Simulation summary

[PET-OMAD-S (machine-learned potential)] CdHg5Zn2S4Se4 in #38: volume of the unit cell = 805.8 Å³, number of formula units Z = 2, volume per atom = 25.18 Å³
[r²SCAN+U] Rb3U3Ge2O13 in #190: unit cell volume (Z = 2) = 709.8 Å³
[DFT (PBEsol)] Mg4SSeTe2 in #111: unit cell volume = 228.1 Å³, number of formula units Z = 1
[r²SCAN+rVV10] VF2 in #136: volume of the unit cell = 73.50 Å³, number of atoms in the cell = 6
[r²SCAN+U] MnV(PO4)2(OH)2 in #2: unit-cell volume (Z = 1) = 164.3 Å³, volume per atom = 10.27 Å³
[r²SCAN+rVV10] Mn2Se3S in #6: conventional cell volume = 121.3 Å³, number of formula units Z = 1, volume per atom = 20.22 Å³
[DFT (PBE)] EuCo2Ni2B4 in #81: volume of the conventional unit cell = 190.4 Å³, number of atoms in the cell = 18, volume per atom = 10.58 Å³
[r²SCAN+rVV10] LiBiTeSe in R3m: volume of the unit cell (hexagonal axes, 12 atoms) = 319.1 Å³
[r2SCAN meta-GGA] YRhIn in #62: volume of the unit cell = 253.4 Å³, number of formula units Z = 4
[DFT (PBEsol)] Ti3VC2P2 in P3m1: cell volume (Z = 1) = 94.63 Å³, volume per atom = 11.83 Å³
[r2SCAN meta-GGA] MnScO4 in #88: volume of the conventional unit cell = 246.2 Å³, number of formula units Z = 4
[r²SCAN+rVV10] Rb4Re6S13 in #15: unit-cell volume = 2230 Å³, number of atoms in the cell = 92
[rigid-ion Morse (force field)] MgSc2GeO6 in P21/c: unit cell volume (20 atoms) = 208.7 Å³
[GFN1-xTB (tight binding)] BP in #225: conventional cell volume (Z = 4) = 84.43 Å³, volume per atom = 10.55 Å³
[PET-OMAD-S (machine-learned potential)] Ba2AuO2F in #166: cell volume V (hexagonal axes) = 396.9 Å³, number of atoms in the cell = 18
[HISS] Co3Ru3Ge2Si in #189 (remark: doubtful: the cell isn't fully relaxed): unit cell volume (Z = 1) = 120.0 Å³
[r2SCAN meta-GGA] WMoC in #157: unit cell volume = 112.0 Å³, number of atoms in the cell = 9, volume per atom = 12.45 Å³
[optB88-vdW] YAu2Mg2 in I4/mmm: volume of the unit cell (10 atoms) = 214.7 Å³
[r2SCAN meta-GGA] Nb2WMo in Immm: unit cell volume = 133.5 Å³, number of atoms in the cell = 8, volume per atom = 16.69 Å³
[RPBE] Cu2GaAlO4 in #164: cell volume (8 atoms) = 89.05 Å³
[r2SCAN meta-GGA] LaTiN2 in #123: unit cell volume (4 atoms) = 58.01 Å³
[DFT (PBEsol)] BiAl3O6 in C2: conventional cell volume (20 atoms) = 276.4 Å³
[PET-OMat-S (machine-learned potential)] CoPdAuAgSn4 in #8: volume of the conventional unit cell (Z = 2) = 338.4 Å³
[r2SCAN meta-GGA] Zr3MoO8 in #121: volume of the conventional unit cell (24 atoms) = 265.2 Å³, volume per atom = 11.05 Å³